Calculated properties

## ZrW₂S₄Se₂ [P3̄m1, trigonal]
r2SCAN+rVV10 results
volume of the conventional unit cell (9 atoms): 183.8 Å³

## Ti₃Ir [P4/mmm, tetragonal]
DFT (LDA) results
conventional cell volume (Z = 1): 58.91 Å³

## GeSi₅ [Pmma, orthorhombic]
DFT-r2SCAN results
unit cell volume: 247.5 Å³
number of atoms in the cell: 12
volume per atom: 20.62 Å³

## ZrPdGe [P6₃mc, hexagonal]
DFT (LDA) results
conventional cell volume (Z = 2): 102.0 Å³
volume per atom: 17.00 Å³

## rhombohedral MoS₂
GFN1-xTB (tight binding) results
remark: doubtful: it relaxed to a cell whose proportions differ from the given one's by over 8%
volume of the conventional unit cell (hexagonal axes): 160.1 Å³
number of atoms in the cell: 9

## Ga₃PSb₂ [I4̄m2, tetragonal]
DFT (LDA) results
unit cell volume: 298.8 Å³
number of atoms in the cell: 12

## In₄AlAs₂P₃ [Imm2, orthorhombic]
DFT-r2SCAN results
unit cell volume: 512.8 Å³
number of atoms in the cell: 20

## Ba₂PtGa₃ [Fmmm, orthorhombic]
DFT-r2SCAN results
conventional cell volume: 1338 Å³
number of atoms in the cell: 48

## Ti₃Tc [Fm3̄m, cubic]
DFT-r2SCAN results
unit cell volume (Z = 4): 255.4 Å³
volume per atom: 15.96 Å³

## Cd₄S₃Se [P3m1, trigonal]
DFT-r2SCAN results
conventional cell volume: 210.4 Å³
number of formula units Z: 1

## Mn₃B₄ [Immm, orthorhombic]
rev-vdW-DF2 results
unit cell volume (14 atoms): 110.2 Å³
volume per atom: 7.870 Å³

## Pd5RhCo10 [C222]
PET-OMat-S (machine-learned potential) results
cell volume (32 atoms): 404.1 Å³

## Ta2HfSiC4 [P3m1]
OFR2 results
cell volume (Z = 1): 108.4 Å³

## Zn5Pb3Si4 [P-43m]
DFT-PBEsol results
unit cell volume (12 atoms): 256.3 Å³

## InAlS₃ [P2₁, monoclinic]
HSE06+D3 results
unit-cell volume (10 atoms): 227.6 Å³

## ZnSiAsP [I2₁2₁2₁, orthorhombic]
DFT-r2SCAN results
cell volume V: 322.0 Å³
number of formula units Z: 4
volume per atom: 20.12 Å³

## CeNiCl₆ [P3̄1m, trigonal]
r2SCAN+U+rVV10 results
unit cell volume: 214.3 Å³
number of atoms in the cell: 8

## SrZnAl2S5 [Pna21]
DFT-r2SCAN results
conventional cell volume: 904.7 Å³
number of formula units Z: 4
volume per atom: 25.13 Å³

## BaZnS2 [R-3m]
DFT-HSE06 results
volume of the unit cell (hexagonal axes, 12 atoms): 444.0 Å³
volume per atom: 37.00 Å³

## Ti₄Tc [Cmcm, orthorhombic]
DFT-r2SCAN results
unit-cell volume: 327.0 Å³
number of formula units Z: 4
volume per atom: 16.35 Å³

## BaAgN₂ [P4/mmm, tetragonal]
SevenNet-l3i5 (machine-learned potential) results
unit cell volume (4 atoms): 74.36 Å³

## Pd₄Mg₃In₅ [P4̄3m, cubic]
DFT-r2SCAN results
unit-cell volume: 255.1 Å³
number of formula units Z: 1

## BaSrZr₂O₆ [Amm2, orthorhombic]
DFT-r2SCAN results
unit cell volume: 291.4 Å³
number of formula units Z: 2
volume per atom: 14.57 Å³

## H4NF [P63mc]
DFT (LDA) results
unit cell volume (Z = 2): 112.8 Å³

## Hf₂PdPtAlSb [R3m, rhombohedral]
DFT-r2SCAN results
unit cell volume (hexagonal axes, Z = 3): 366.1 Å³

## Y₁₅Ag₁₆InSe₃₂ [P1, triclinic]
DFT-HSE06 results
unit-cell volume: 1601 Å³
number of formula units Z: 1

## MgZrO₃ [R3̄c, rhombohedral]
DFT-HSE06 results
unit-cell volume (hexagonal axes): 359.2 Å³
number of atoms in the cell: 30
volume per atom: 11.97 Å³

## milotaite (PdSbSe)
optB86b-vdW results
volume of the conventional unit cell: 259.8 Å³
number of formula units Z: 4
volume per atom: 21.65 Å³

## BaS₃ [P4̄2₁m, tetragonal]
DFT (LDA) results
unit cell volume: 182.4 Å³
number of atoms in the cell: 8

## HfZr₃Ti₄Ge₄ [Amm2, orthorhombic]
DFT-r2SCAN results
unit-cell volume: 431.5 Å³
number of atoms in the cell: 24
volume per atom: 17.98 Å³

## RbCu3TeSe [P3m1]
MACE-MPA-0 (machine-learned potential) results
cell volume V: 180.5 Å³
number of atoms in the cell: 6

## Lu₂Sn₂O₇ [C2/m, monoclinic]
DFT-r2SCAN results
unit-cell volume (Z = 2): 340.5 Å³